Formula, Symmetry, System, Theory, Remark, Result
Hg1 Te2 Zn1, "I-42d, #122", CB electrons, r2SCAN+SOC, "The undoped crystal's own electrons and holes change the coefficient by 10 μV/K or more up to 10¹⁸ per cm³ at 900 K, and the second set's often at heavier doping and lower temperature too. Those values hang on the gap, and on giving electrons and holes the same relaxation time. r2SCAN usually makes a gap too narrow. HSE06 gives these bands a gap of 0.79 eV", Seebeck coefficient S at T = 600 K and doping concentration 1e+18 cm⁻³ -206 μV K⁻¹; Seebeck coefficient S at T = 600 K and doping concentration 1e+19 cm⁻³ -84 μV K⁻¹
Au1 Ba1 Ga2 Zn1, "I-4m2, #119", -, r2SCAN meta-GGA, -, DOS at E_F with SOC 0.54 per eV per atom
Sb(0001)/V-terminated V2AlC(0001), -, -, r2SCAN+rVV10, -, work of separation 2.02 J/m2; work of adhesion (limited to the metal's work of cohesion) 0.60 J/m2; wetting angle θ 0 degrees; separation between the metal and substrate slabs 2.30 angstrom
Au2 S1 Te1, "Cm, #8", -, r2SCAN+rVV10, -, gold phonon band centre 87 cm⁻¹; tellurium phonon band centre 130 cm⁻¹; sulfur phonon band centre 265 cm⁻¹